DFT results

a-SiNO (atomic ratio Si:N:O = 42:53:5, mass density 2.909 g cm⁻³) by r2SCAN+rVV10 (remark: a learned potential made the glass; this method failed its lab check; its conductivities tend to be low) → thermal conductivity (Allen-Feldman, 600 K) 1.74 W/m·K
F-43m BN(111)B on R-3c CaCO3(0001) by r2SCAN+rVV10 → shortest interatomic distance across the interface 1.51 Å
MgHg2Se3 (Imm2), self-trapped hole by r2SCAN+rVV10 (remark: no self-trapped carrier was found) → polaron self-trapping energy 0.00 eV
TiTaSi2 (Immm, No. 71) by OFR2 (remark: doubtful: it includes the strain energy of another functional's geometry) → E_form -0.38 eV/atom
Ti4MoC5 (R-3m, No. 166) by DFT-r2SCAN → CIE 1976 lightness 72, CIELAB red-green coordinate a* 1, b* value -3, C* (CIELAB color) 3
Sc6Co5Ir (Cmmm, No. 65) by DFT-r2SCAN → logarithmic volume derivative of the magnetic moment 1.85, K 110 GPa
HfTiS6 (Pm) by DFT-HSE06 → calculated energy gap 1.47 eV
a-Sn–Zn–Ga–O (16.3 at.% Sn, 15.5 at.% Zn, 8 at.% Ga and 60.2 at.% O) by r2SCAN+rVV10 (remark: a learned potential made the glass) → electronic dielectric constant εel 4.11, ε_static 14.9